formula	space group	system	theory	remark	result
YMg<sub>2</sub>Ag<sub>2</sub>	#164	-	DFT-r2SCAN	-	density of electronic states at ε<sub>F</sub> 0.54 per eV per atom
Ge2TeSe	R3m	interstitial Se	DFT-HSE06	further charges may be stable	transition level ε(0/-1) measured from the VBM 0.01 eV; transition level ε(0/-1) measured down from the CBM 0.44 eV; transition level ε(-1/-2) measured from the VBM 0.04 eV; transition level ε(-1/-2) measured down from the CBM 0.41 eV
AgCd<sub>2</sub>AlSe<sub>4</sub>	#121	(110) surface plane, AgAlSe<sub>2</sub> termination above Se, from the bulk band edges	r2SCAN+rVV10	-	surface electron affinity 4.64 eV
Ti<sub>4</sub>RhBi<sub>2</sub>	#140	-	DFT-r2SCAN	-	heat of formation -0.41 eV atom⁻¹
ordered Sn<sub>0.75</sub>Ge<sub>0.25</sub>Se	#13	-	DFT-HSE06	-	computed E<sub>g</sub> (with SOC) 0.05 eV
Al2S2ClBr	Cm	-	r2SCAN+D3(BJ)	-	lowest optical phonon frequency at Γ (imaginary shown as negative) 55.45 cm-1
Cu<sub>5</sub>FeO<sub>8</sub>	#216	-	r2SCAN+U	-	computed energy gap 0.14 eV
ScSiSe<sub>3</sub>	#148	antimony dopant on a selenium site (SbSe)	r2SCAN+rVV10 with HSE06 band edges	further charges may be stable	transition level ε(+3/+1) measured from the VBM 0.34 eV; transition level ε(+3/+1) measured down from the CBM 1.69 eV; transition level ε(+1/0) measured from the VBM 0.80 eV; transition level ε(+1/0) measured down from the CBM 1.23 eV; transition level ε(0/-1) measured from the VBM 1.30 eV; transition level ε(0/-1) measured down from the CBM 0.73 eV
Cs<sub>2</sub>KCeBr<sub>6</sub>	#225	-	r2SCAN+U	-	fully spin-polarised energy range at the top of the valence band 1.62 eV; energy separation between the spin-up and spin-down conduction band minima 0.86 eV
Ag<sub>2</sub>BiO<sub>3</sub>	#52	-	DFT-r2SCAN	-	absorptance averaged over the solar spectrum in the opaque limit 75 %; T<sub>vis</sub> of a 10 nm film 73 %; hyperbolic bandwidth 0.00 eV; mean interband ε″ (800–2500 nm) 7.5
SrAl4Sb2O12	I4/m	-	DFT-r2SCAN	-	highest polar longitudinal optical phonon frequency 860 cm-1
K2Sb2STeSe2	P1	-	mBEEF	-	harmonic mean of the directional hole effective masses 0.961 m_0
Co<sub>21</sub>Sn<sub>2</sub>B<sub>6</sub>	#225	(110) surface plane	DFT-r2SCAN	-	work function 4.45 eV
Ag<sub>8</sub>Au<sub>2</sub>Zn<sub>3</sub>	#2	-	DFT-r2SCAN	-	volume per atom 17.4 Å^3/atom
La<sub>8</sub>AgGa<sub>2</sub>	#12	-	DFT-r2SCAN	-	worst-axis ρ<sub>0λ</sub> 37.2 ×10⁻¹⁶ Ω m²
rhombohedral lanthanum aluminate	-	oxygen–aluminum divacancy (VO–VAl)	DFT-HSE06	the host may rearrange around v_Al–v_O(+2); a level of v_Al–v_O may be missing	E<sub>b</sub> for Va<sub>Al</sub> (q = 0) + Va<sub>O</sub> (q = +2) -> (Va<sub>Al</sub>-Va<sub>O</sub>) (q = +2) (energy cost of separating the pair) 1.64 eV